Calculated properties

r²SCAN gives intermetallic Li2OsZn3 (space group P-3m1) a ρ of 8.16 g/cc, an E_coh of 2.70 eV atom⁻¹ and an electronic density of states at the Fermi level N(E_F) of 0.27 per eV per atom.
r²SCAN predicts that intermetallic ScPd2Zn (space group Fm-3m) has a ρ of 8.52 g/cc, an E_coh of 4.22 eV atom⁻¹ and an electronic density of states at the Fermi level N(E_F) of 0.56 per eV per atom.
r²SCAN+rVV10 gives the silver cadmium scandium iodide AgCdScI6 (space group P312) a ρ of 5.48 g/cc, a formation energy with respect to competing phases of 76 meV per atom and an E_coh of 2.80 eV atom⁻¹.
r²SCAN+rVV10 gives the thallium gallium sulfide TlGa2S2 (space group P-6m2) a ρ of 5.86 g/cc, a formation energy with respect to competing phases of 77 meV per atom, an E_coh of 3.46 eV atom⁻¹ and an electronic density of states at the Fermi level N(E_F) of 0.24 per eV per atom.
r²SCAN+rVV10 predicts that Ra2LaI2Br5 (space group P21/m) has a ρ of 5.69 g/cc, a formation energy with respect to competing phases of 51 meV per atom and an E_coh of 4.06 eV atom⁻¹.
r²SCAN gives intermetallic Ba2In3Ga (space group Cm) a ρ of 6.15 g/cc, a formation energy with respect to competing phases of 22 meV per atom, an E_coh of 2.96 eV atom⁻¹ and an electronic density of states at the Fermi level N(E_F) of 0.18 per eV per atom.
r²SCAN predicts that Fe2NiSi (space group F-43m) has a ρ of 7.41 g/cc, an E_coh of 4.97 eV atom⁻¹ and an electronic density of states at the Fermi level N(E_F) of 0.43 per eV per atom.
r²SCAN+rVV10 predicts that the thallium titanium oxide Tl2Ti2O7 (space group Fd-3m) has a ρ of 7.93 g/cc, a formation energy with respect to competing phases of 79 meV per atom and an E_coh of 5.30 eV atom⁻¹.
r²SCAN predicts that Ba3MgTaNbO9 (space group P3m1) has a ρ of 6.89 g/cc, a formation energy with respect to competing phases of 0 meV per atom and an E_coh of 6.45 eV atom⁻¹.
GGA-PBE gives BaSnF6 (space group Fm-3m) a ρ of 3.16 g/cc, a formation energy with respect to competing phases of -143 meV per atom and an E_coh of 4.58 eV atom⁻¹.
In the lab, CuSO4 (Pnma) shows a cohesive energy of 2385.2 kJ/mol (298 K). In the lab, CuSO4 (chalcocyanite, Pnma) shows a density of 3.89 g/cm³ (calculated from the cell, X-ray cell). r²SCAN+rVV10 predicts that CuSO4 (space group Cmcm) has a ρ of 4.08 g/cc, a formation energy with respect to competing phases of 14 meV per atom and an E_coh of 4.35 eV atom⁻¹.
r²SCAN predicts that the copper cadmium manganese oxide CuCd2Mn3O8 (space group P-1) has a ρ of 5.94 g/cc, a formation energy with respect to competing phases of 60 meV per atom and an E_coh of 4.40 eV atom⁻¹.
Experimentally, HgTe (F-43m) has a density of 8.17 g/cm³ and a cohesive energy of 1.6 eV per atom (298 K). r²SCAN+rVV10 predicts that cinnabar HgTe (space group P3121) has a ρ of 8.84 g/cc, a formation energy with respect to competing phases of 9 meV per atom and an E_coh of 1.78 eV atom⁻¹.
r²SCAN gives h-zirconium ruthenium phosphide a ρ of 8.12 g/cc, a formation energy with respect to competing phases of 17 meV per atom, an E_coh of 6.33 eV atom⁻¹ and an electronic density of states at the Fermi level N(E_F) of 0.76 per eV per atom.
r²SCAN+rVV10 predicts that the cesium barium oxide Cs2BaO2 (space group P-3m1) has a ρ of 5.34 g/cc, a formation energy with respect to competing phases of 7 meV per atom and an E_coh of 3.74 eV atom⁻¹.
r²SCAN+rVV10 gives CsCdAs (space group P4/nmm) a ρ of 5.74 g/cc, a formation energy with respect to competing phases of -88 meV per atom and an E_coh of 2.29 eV atom⁻¹.